BaLaNO (space group Pca21); hybrid DFT (HSE06); lattice constant a: 7.345 Å; lattice constant b: 8.533 Å; lattice constant c: 6.016 Å; density: 5.394 g/cm³; mean distance to the nearest neighbour: 2.445 Å; shortest distance between two atoms: 2.388 Å
trigonal ordered Mg$_{0.5}$Zn$_{0.5}$S (space group P3m1, trigonal), uniaxial strain ∥ [1$\bar{1}$00]: +3%; DFT (r2SCAN); lattice constant a: 3.988 Å; lattice constant c: 6.336 Å; density: 2.989 g/cm³; mean distance to the nearest neighbour: 2.369 Å; shortest distance from S to its first shell of neighbours: 2.339 Å; longest distance from S to its first shell of neighbours: 2.463 Å